Q: What does HSE06 give for MnCo3 (Pm-3m)?
A: The volume of the conventional unit cell is 49.66 Å³ and the number of formula units Z is 1.

Q: What does vdW-DF2 give for Cu4 In4 S4 Se1 Te3 (P1)?
A: The cell volume V is 450.2 Å³ and the number of atoms in the cell is 16.

Task: estimate the HSE06 result for Al2 Ni4 Sc1 Zr1 (P-6m2).
Answer: unit cell volume (8 atoms) 115.3 Å³ and volume per atom 14.41 Å³

Q: What does r²SCAN+rVV10 give for Ba2 In1 La1 Se5 (Cmc2_1)?
A: The cell volume (36 atoms) is 1112 Å³.

Q: What does r2SCAN give for Nb1 Si1 Zn2 (P4/mmm)?
A: The cell volume V is 58.10 Å³, the number of formula units Z is 1 and the volume per atom is 14.53 Å³.

Task: estimate the r2SCAN result for HfTi3Si2Ge2 (Pm).
Answer: unit cell volume 127.6 Å³ and number of atoms in the cell 8

Task: estimate the PBEsol result for Ge2 Si1 (P3m1).
Answer: volume of the unit cell 130.5 Å³ and number of atoms in the cell 6

Task: estimate the AM05 result for C3 Mo2 Ti2 (C2/m).
Answer: unit cell volume (14 atoms) 155.3 Å³

Q: What does PET-OMat-S (machine-learned potential) give for ZnHfN2 (R-3m)?
A: The conventional cell volume (hexagonal axes) is 167.8 Å³, the number of formula units Z is 3 and the volume per atom is 13.98 Å³.

Task: estimate the PBE+D3(BJ) result for CuBr2 (C2/m).
Answer: unit cell volume (Z = 2) 146.8 Å³

Q: What does r2SCAN give for Cu2 Ga2 Sc1 Y1 (P-3m1)?
A: The unit cell volume (Z = 1) is 106.6 Å³ and the volume per atom is 17.77 Å³.

Q: What does r²SCAN0 give for Co1 Cs2 Ni1 Pd1 S4 (C2/m)?
A: The volume of the conventional unit cell is 459.8 Å³, the number of formula units Z is 2 and the volume per atom is 25.54 Å³.

Task: estimate the r2SCAN result for Ni1 Pt5 Sr3 (P-3m1).
Answer: unit cell volume 347.2 Å³, number of formula units Z 2 and volume per atom 19.29 Å³

Task: estimate the PBEsol result for hcp Y (P63/mmc).
Answer: volume of the conventional unit cell 62.55 Å³, number of atoms in the cell 2 and volume per atom 31.27 Å³

Q: What does r2SCAN give for Al1 Mn1 Ni1 Ru1 (F-43m)?
A: The cell volume is 202.8 Å³ and the number of formula units Z is 4.

Task: estimate the MACE-MPA-0 (machine-learned potential) result for K2NiF4-type Rb2ZnF4 (I4/mmm).
Answer: unit cell volume 249.5 Å³, number of atoms in the cell 14 and volume per atom 17.82 Å³